DFT results

At the r²SCAN level, the (10-11) surface of LuH3 in P-3c1 (ending in 2 H over H, Lu, LuH3, Lu, 2 H, H, H, 2 H, Lu and LuH2) shows a surface energy σ of 1.16 J/m2. According to r2SCAN+rVV10, the (001) surface plane of BaNd<sub>2</sub>S<sub>4</sub> in Pnma, #62 has a surface energy σ of 0.69 J/m2. At the r²SCAN level, the (015) surface plane of CoNi<sub>2</sub> in Immm, #71 shows a surface energy σ of 2.47 J/m2. At the r²SCAN level, the (100) surface of Au3In in Pmmn shows a surface energy σ of 0.79 J/m2. At the r²SCAN level, the (11-22) surface of Mg8CuAs6 in P31m shows a surface energy σ of 0.65 J/m2. According to HSE06, the (010) surface plane of Al<sub>2</sub>As<sub>3</sub>Ga<sub>3</sub>Sb<sub>2</sub> in Cm, #8 (film thickness 6.2 Å) has a surface energy σ of 0.67 J/m2. According to r²SCAN, the (001) surface plane of Mo<sub>2</sub>Si in I4/mcm, #140 has a surface energy σ of 2.92 J/m2. According to r²SCAN, the (10-11) surface plane of D019 Mg<sub>3</sub>Sn (top layer MgSn, then 2 Mg) has a surface energy σ of 0.66 J/m2. According to GGA-PBEsol, the (100) surface plane of Cu<sub>2</sub>Mg<sub>4</sub>Y<sub>3</sub> in C2/m, #12 (film thickness 7.7 Å) has a surface energy σ of 0.97 J/m2. According to r²SCAN, the (110) surface plane of GaLiO<sub>4</sub>Zn<sub>2</sub> in I-42m, #121 has a surface energy σ of 1.30 J/m2. According to BEEF-vdW, the (001) surface of Zr2IrP in P21/m (21.2 Å film) (remark: doubtful: it includes the strain energy of another functional's geometry) has a surface energy σ of 1.86 J/m2. At the r²SCAN level, the (110) surface of Zn2SnGeAs4 in I-4 shows a surface energy σ of 0.68 J/m2. According to r²SCAN, the (101) surface of Tb6Al3Sb in Pmc21 has a surface energy σ of 1.13 J/m2. According to r²SCAN, the (100) surface of LaCu2GaSn in P4/nmm (10.9 Å film) (remark: doubtful: the cells may differ in a second way, such as a distortion that only some of them made, so their differences needn't come from the stated change) has a surface energy σ of 1.25 J/m2. According to r²SCAN, the (001) surface of La2Y3Pd2 in C2/m (ending in Y over Pd) has a surface energy σ of 0.99 J/m2. According to WC, the (010) surface plane of AgCdGaTe<sub>3</sub> in Cm, #8 (film thickness 6.7 Å) (remark: doubtful: it includes the strain energy of another functional's geometry) has a surface energy σ of 0.32 J/m2. At the r²SCAN level, the (0001) surface plane of AlB2-type zirconium diboride shows a surface energy σ of 3.91 J/m2. According to r²SCAN, the (211) surface plane of AlGaPd in F-43m, #216 has a surface energy σ of 1.10 J/m2. At the r2SCAN+rVV10 level, the (111) surface of IrPS in P213 (remark: may be polar) shows a surface energy σ of 2.41 J/m2. According to r²SCAN, the (102) surface plane of BaMgTe<sub>2</sub> in Pnma, #62 has a surface energy σ of 0.45 J/m2. According to r²SCAN, the (11-20) surface plane of InTa<sub>2</sub>Ti<sub>2</sub> in R-3m, #166 has a surface energy σ of 1.99 J/m2. According to r²SCAN, the (10-10) surface plane of AgSiTm in P-62m, #189 (top layer a half-occupied layer of AgSiTm, then Ag) has a surface energy σ of 1.57 J/m2. According to r²SCAN, the (130) surface plane of BaCuSe<sub>3</sub>Y in Cmcm, #63 has a surface energy σ of 0.44 J/m2. According to r²SCAN, the (001) surface plane of Ge<sub>2</sub>Nd<sub>2</sub>PbZn<sub>6</sub> in Amm2, #38 has a surface energy σ of 0.95 J/m2.